[r2SCAN with the coupling to phonons] TmTa4B10 (Cmmm): Sommerfeld coefficient γ in r2SCAN = 11.91 mJ/(mol K²)
[PBEsol] F6MnPb (R-3), on the lattice of PbReF6: lowest optical phonon at the zone centre (negative if imaginary) = 46.69 cm⁻¹